[r2SCAN+D4] scandium oxide fluoride (ScOF) (Cmcm): calculated density = 3.12 g/cc, E_hull (compound itself excluded from the hull) = 118 meV/atom
[DFT-PBE] t-elemental selenium: calculated density = 4.38 g/cc, E_hull (compound itself excluded from the hull) = 7 meV/atom, cohesive energy per atom = 2.62 eV per atom; vs expt.: density 4.8 g/cm³ (hexagonal, 300 K), cohesive energy 2.35 eV per atom (atomisation energy)